## ZnCdSe (Zn content 25%)/Zn₀.₅Mg₀.₅Se₀.₆₂₅Te₀.₃₇₅ heterojunction, pseudomorphic on Zn₀.₂₅Cd₀.₇₅Se(001)
HSE06+SOC results
electron barrier from the first layer into the second: 0.913 eV
hole barrier from the first layer into the second: -0.0580 eV
calculated first layer's gap: 1.54 eV
calculated second layer's gap: 2.39 eV

## In0.5Ga0.5P/In0.3125Al0.375Ga0.3125P on GaAs(001)
HSE06+SOC results
electron barrier from the first layer into the second: -0.0463 eV
hole barrier from the first layer into the second: 0.167 eV
calculated first layer's gap: 1.94 eV
calculated second layer's gap: 2.06 eV

## GaAsP (P content 56.25%)/AlP heterojunction, pseudomorphic on AlP(001)
HSE06+SOC results
electron barrier from the first layer into the second: -0.597 eV
hole barrier from the first layer into the second: 0.937 eV
calculated first layer's gap: 1.910 eV
calculated second layer's gap: 2.250 eV

## GaAs0.125Sb0.875/Al0.0625Ga0.9375Sb on InAs(001)
HSE06+SOC results
electron barrier from the first layer into the second: 0.175 eV
hole barrier from the first layer into the second: -0.010 eV
calculated first layer's gap: 0.487 eV
calculated second layer's gap: 0.652 eV

## In₀.₅Al₀.₅As₀.₅₆₂₅Sb₀.₄₃₇₅/In₀.₀₆₂₅Al₀.₉₃₇₅P₀.₀₆₂₅Sb₀.₉₃₇₅ heterojunction, pseudomorphic on InAs(001)
HSE06+SOC results
electron barrier from the first layer into the second: 0.520 eV
hole barrier from the first layer into the second: -0.148 eV
calculated first layer's gap: 1.024 eV
calculated second layer's gap: 1.397 eV

## Mg₀.₃₇₅Cd₀.₁₈₇₅Zn₀.₄₃₇₅O/ZnO heterojunction, pseudomorphic on ZnO(10−10)
HSE06+SOC results
electron barrier from the first layer into the second: -0.056 eV
calculated first layer's gap: 2.715 eV
calculated second layer's gap: 2.471 eV

## InAs/InAsSb (Sb content 25%) heterojunction, pseudomorphic on GaSb(001)
HSE06+SOC results
electron barrier from the first layer into the second: 0.070 eV
hole barrier from the first layer into the second: -0.273 eV
calculated first layer's gap: 0.263 eV
calculated second layer's gap: 0.059 eV

## GaAs/In0.125Ga0.875As0.4375P0.5625 on GaAs(001)
HSE06+SOC results
electron barrier from the first layer into the second: 0.176 eV
hole barrier from the first layer into the second: 0.189 eV
calculated first layer's gap: 1.30 eV
calculated second layer's gap: 1.67 eV

## AlAsP (P content 12.5%)/GaAs heterojunction, pseudomorphic on AlAs(001)
HSE06+SOC results
electron barrier from the first layer into the second: -0.044 eV
hole barrier from the first layer into the second: -0.636 eV
calculated first layer's gap: 1.951 eV
calculated second layer's gap: 1.271 eV

## LaGa0.75In0.25O3/KNbO3 on SrTiO3(001)
a dielectric-dependent hybrid+SOC results
remark: this method failed a lab check: barrier for electrons
electron barrier from the first layer into the second: -2.671 eV

## InGaAs (In content 93.75%)/AlAsSb (Sb content 62.5%) heterojunction, pseudomorphic on In₀.₈₇₅Al₀.₁₂₅As(001)
HSE06+SOC results
electron barrier from the first layer into the second: 1.14 eV
hole barrier from the first layer into the second: -0.0401 eV
calculated first layer's gap: 0.322 eV
calculated second layer's gap: 1.42 eV

## GaAs/AlAsP (P content 12.5%) heterojunction, pseudomorphic on GaAs(001)
HSE06+SOC results
electron barrier from the first layer into the second: 0.034 eV
hole barrier from the first layer into the second: 0.635 eV
calculated first layer's gap: 1.304 eV
calculated second layer's gap: 1.974 eV

## ZnCdTe (Zn content 62.5%)/ZnCdTe (Zn content 75%) heterojunction, pseudomorphic on Zn₀.₇₅Cd₀.₂₅Te(001)
HSE06+SOC results
electron barrier from the first layer into the second: 0.0743 eV
hole barrier from the first layer into the second: 0.0266 eV
calculated first layer's gap: 1.62 eV
calculated second layer's gap: 1.72 eV

## GaSb/InAlAs (In content 75%) heterojunction, pseudomorphic on GaSb(110)
HSE06+SOC results
electron barrier from the first layer into the second: -0.728 eV
hole barrier from the first layer into the second: 0.669 eV
calculated first layer's gap: 0.593 eV
calculated second layer's gap: 0.535 eV

## InAsSb (Sb content 43.75%)/AlSb heterojunction, pseudomorphic on AlSb(001)
HSE06+SOC results
remark: a layer has next to no gap
electron barrier from the first layer into the second: 1.25 eV
hole barrier from the first layer into the second: 0.251 eV
calculated first layer's gap: 0.0378 eV
calculated second layer's gap: 1.54 eV

## La0.5Bi0.5ScO3/LaScO3 on LaScO3(001)
a dielectric-dependent hybrid+SOC results
remark: this method failed a lab check: barrier for electrons
electron barrier from the first layer into the second: 1.572 eV

## Al0.8125Ga0.1875As/In0.125Ga0.875As on GaAs(001)
HSE06+SOC results
electron barrier from the first layer into the second: -0.351 eV
hole barrier from the first layer into the second: -0.527 eV
calculated first layer's gap: 1.967 eV
calculated second layer's gap: 1.089 eV

## GaAsSb (Sb content 93.75%)/In₀.₁₈₇₅Al₀.₈₁₂₅As₀.₇₅Sb₀.₂₅ heterojunction, pseudomorphic on AlAs₀.₃₇₅Sb₀.₆₂₅(001)
HSE06+SOC results
electron barrier from the first layer into the second: 0.103 eV
hole barrier from the first layer into the second: 0.781 eV
calculated first layer's gap: 0.638 eV
calculated second layer's gap: 1.52 eV

## LaInO₃/YLuO₃ heterojunction, pseudomorphic on BaSn₀.₅Ti₀.₅O₃(001)
a dielectric-dependent hybrid+SOC results
remark: this method failed a lab check: barrier for electrons
electron barrier from the first layer into the second: 1.63 eV

## In₀.₀₆₂₅Al₀.₆₈₇₅Ga₀.₂₅As/AlAs heterojunction, pseudomorphic on GaAs(001)
HSE06+SOC results
electron barrier from the first layer into the second: -0.159 eV
hole barrier from the first layer into the second: 0.210 eV
calculated first layer's gap: 1.920 eV
calculated second layer's gap: 1.971 eV

## In0.0625Al0.0625Ga0.875Sb/Al0.1875Ga0.8125Sb on GaSb(001)
HSE06+SOC results
electron barrier from the first layer into the second: 0.138 eV
hole barrier from the first layer into the second: 0.079 eV
calculated first layer's gap: 0.583 eV
calculated second layer's gap: 0.800 eV

## β-AlGaO₃/β-Ga₂O₃ heterojunction, pseudomorphic on β-Al₀.₂₅Ga₁.₇₅O₃(010)
a dielectric-dependent hybrid+SOC results
electron barrier from the first layer into the second: -1.079 eV
calculated first layer's gap: 6.194 eV
calculated second layer's gap: 5.107 eV

## SiGe (Ge content 37.5%)/SiGe (Ge content 87.5%) heterojunction, pseudomorphic on Si(001)
HSE06+SOC results
electron barrier from the first layer into the second: 0.206 eV
hole barrier from the first layer into the second: -0.528 eV
calculated first layer's gap: 0.856 eV
calculated second layer's gap: 0.534 eV

## InAs0.25P0.75/In0.25Al0.6875Ga0.0625As on InP(001)
HSE06+SOC results
electron barrier from the first layer into the second: 0.601 eV
hole barrier from the first layer into the second: 0.00465 eV
calculated first layer's gap: 1.09 eV
calculated second layer's gap: 1.70 eV

## ZnMgSe (Zn content 18.75%)/MgSTe (Te content 56.25%) heterojunction, pseudomorphic on InP(110)
HSE06+SOC results
electron barrier from the first layer into the second: 0.391 eV
hole barrier from the first layer into the second: -0.915 eV
calculated first layer's gap: 3.21 eV
calculated second layer's gap: 2.69 eV

## InAs0.375P0.625/InAs0.9375P0.0625 on In0.875Al0.125As(110)
HSE06+SOC results
electron barrier from the first layer into the second: -0.168 eV
hole barrier from the first layer into the second: -0.228 eV
calculated first layer's gap: 0.778 eV
calculated second layer's gap: 0.382 eV

## β-AlIn₀.₂₅Ga₀.₇₅O₃/β-(Al₀.₁₂₅Ga₀.₈₇₅)₂O₃ heterojunction, pseudomorphic on β-Ga₂O₃(010)
a dielectric-dependent hybrid+SOC results
electron barrier from the first layer into the second: -0.361 eV
calculated first layer's gap: 5.733 eV
calculated second layer's gap: 5.240 eV

## In₀.₇₅Al₀.₂₅As₀.₈₁₂₅P₀.₁₈₇₅/InP heterojunction, pseudomorphic on InP(001)
HSE06+SOC results
electron barrier from the first layer into the second: 0.037 eV
hole barrier from the first layer into the second: 0.290 eV
calculated first layer's gap: 1.058 eV
calculated second layer's gap: 1.384 eV

## SiGe (Ge content 6.25%)/SiGe (Ge content 28.125%) heterojunction, pseudomorphic on Si₀.₇₁₈₇₅Ge₀.₂₈₁₂₅(001)
HSE06+SOC results
electron barrier from the first layer into the second: 0.182 eV
hole barrier from the first layer into the second: -0.128 eV
calculated first layer's gap: 0.957 eV
calculated second layer's gap: 1.011 eV

## Al0.875Ga0.125As0.1875Sb0.8125/In0.1875Al0.125Ga0.6875Sb on GaSb(110)
HSE06+SOC results
electron barrier from the first layer into the second: -0.308 eV
hole barrier from the first layer into the second: -0.509 eV
calculated first layer's gap: 1.443 eV
calculated second layer's gap: 0.627 eV

## Ge/Hg₀.₃₁₂₅Zn₀.₆₈₇₅S₀.₇₅Te₀.₂₅ heterojunction, pseudomorphic on Ge(110)
HSE06+SOC results
remark: this method failed a lab check: barrier for electrons
electron barrier from the first layer into the second: -0.366 eV

## SiGe (Ge content 53.125%)/SiGe (Ge content 3.125%) heterojunction, pseudomorphic on Si₀.₇₅Ge₀.₂₅(001)
HSE06+SOC results
electron barrier from the first layer into the second: -0.323 eV
hole barrier from the first layer into the second: 0.414 eV
calculated first layer's gap: 0.879 eV
calculated second layer's gap: 0.970 eV